{"compound": "Pb2MgSSe2", "space_group": "No. 44", "system": "+0.75% strain applied along the [100] axis", "method": "optB88-vdW", "energy relative to the unstrained cell [meV/atom]": 0.322, "uniaxial stress, positive in tension [GPa]": 0.530}
{"compound": "SrCoPdO6", "space_group": "No. 162", "system": "+2% strain applied along the [0001] axis", "method": "PBEsol", "remark": "doubtful", "energy relative to the unstrained cell [meV/atom]": 1.138, "uniaxial stress, positive in tension [GPa]": 1.653}